DFT results

Calculations on Na4HF3 (space group Pm-3m) with AFQMC yield a unit cell volume of 100.6 Å³ and a number of formula units Z of 1.
With EAM (force field), we obtain for Co$_4$Fe$_3$ (space group R3) a unit cell volume (hexagonal axes) of 237.3 Å³, a number of atoms in the cell of 21 and a volume per atom of 11.30 Å³.
Calculations on Mg3Zn5S7Se (space group P3m1) with PBEsol yield a unit cell volume (16 atoms) of 333.2 Å³.
With LDA, we obtain for CSc$_3$ (space group R$\bar{3}$m) a cell volume V (hexagonal axes) of 221.1 Å³ and a number of formula units Z of 3.
Calculations on Ge$_2$SbScTe$_5$ (space group P3m1) with rev-vdW-DF2 yield a volume of the unit cell (9 atoms) of 262.4 Å³.
With LDA, we obtain for ordered Hf$_{0.5}$Zr$_{0.5}$O$_2$ (space group P$\bar{4}$m2) a unit-cell volume of 64.03 Å³ and a number of atoms in the cell of 6.
With r2SCAN, we obtain for Al$_3$C$_2$NTi$_6$ (space group P6$_3$22) a conventional cell volume (24 atoms) of 326.5 Å³.
With PBEsol, we obtain for CdSnO3 (space group Pnma) a cell volume V (Z = 4) of 244.0 Å³.
With r2SCAN, we obtain for Ni3ZnC (space group Pm-3m) a volume of the conventional unit cell of 51.97 Å³ and a number of formula units Z of 1.
Calculations on PSe$_3$Sn (space group C2/m) with rev-vdW-DF2 yield a cell volume (Z = 4) of 566.9 Å³.
With LDA, we obtain for stannite Ag$_2$CdS$_4$Sn a unit cell volume of 369.8 Å³ and a number of formula units Z of 2.
With HSE06, we obtain for Ge$_2$Pb$_5$S$_5$Se$_2$ (space group R3m) a volume of the unit cell (hexagonal axes) of 1076 Å³, a number of atoms in the cell of 42 and a volume per atom of 25.62 Å³.
With PBE+D3, we obtain for orthophosphoric acid (space group P2$_1$/c) a unit-cell volume (Z = 4) of 323.2 Å³.
With PBE+D3(BJ), we obtain for WTe2 (space group Pmn21) a unit cell volume of 296.6 Å³, a number of formula units Z of 4 and a volume per atom of 24.72 Å³.
With r2SCAN+rVV10, we obtain for rhenium tetraboride (space group P6$_3$/mmc) a volume of the conventional unit cell (10 atoms) of 79.80 Å³.
Calculations on CdGe$_2$Se$_6$Sn$_3$ (space group C2/m) with r2SCAN yield a cell volume V of 605.1 Å³ and a number of formula units Z of 2.
With PET-OMAD-S (machine-learned potential), we obtain for Cd2Al2SiGeO8F2 (space group C2) a unit cell volume (32 atoms) of 350.8 Å³.
With r2SCAN, we obtain for HfTi$_2$Zn$_3$ (space group P$\bar{3}$m1) a unit-cell volume of 96.37 Å³ and a number of formula units Z of 1.
Calculations on Pd4Ni2Ge3 (space group Amm2) with PBEsol yield a volume of the conventional unit cell (Z = 2) of 247.1 Å³.
With r2SCAN+rVV10, we obtain for K3Y3TeS8 (space group R-3m) a unit cell volume (hexagonal axes) of 1212 Å³ and a number of atoms in the cell of 45.
Calculations on GaInO$_3$ (space group C2/m) with SevenNet-l3i5 (machine-learned potential) yield a conventional cell volume (Z = 4) of 240.3 Å³.
With r2SCAN, we obtain for Ac$_4$Bi$_2$O (space group I4/mmm) a unit cell volume (Z = 2) of 476.4 Å³.
Calculations on Cu(SCN)2 (space group P-1) with r2SCAN+rVV10 yield a volume of the unit cell (Z = 1) of 116.4 Å³ and a volume per atom of 16.63 Å³.
With r2SCAN, we obtain for KPt$_4$Th (space group P6/mmm) a cell volume (6 atoms) of 147.1 Å³.
With r2SCAN, we obtain for HfLaN$_3$Nb (space group P2$_1$/m) a cell volume V (12 atoms) of 159.1 Å³ and a volume per atom of 13.26 Å³.
With rev-vdW-DF2, we obtain for Ag$_2$In (space group P6$_3$/mmc) a volume of the unit cell of 114.7 Å³ and a number of formula units Z of 2.
With r2SCAN+rVV10, we obtain for MnNb$_2$S$_3$Te (space group Cc) a conventional cell volume (28 atoms) of 546.3 Å³.
With PET-OMAD-S (machine-learned potential), we obtain for WSe3 (space group P6/mmm) a unit cell volume (12 atoms) of 377.4 Å³.
Calculations on Na$_4$P$_2$Se$_6$ (space group C2/m) with r2SCAN+rVV10 yield a unit cell volume of 608.4 Å³ and a number of formula units Z of 2.
With PET-OMat-S (machine-learned potential), we obtain for Ca$_4$In$_3$Mg (space group R$\bar{3}$m) a cell volume V (hexagonal axes) of 697.6 Å³, a number of atoms in the cell of 24 and a volume per atom of 29.07 Å³.
Calculations on sodium monoxide (space group I4$_1$/amd) with r2SCAN yield a unit-cell volume (Z = 4) of 182.2 Å³.
With r2SCAN, we obtain for Ag$_3$GaPd$_6$ (space group P2$_1$/m) a unit cell volume (20 atoms) of 310.6 Å³.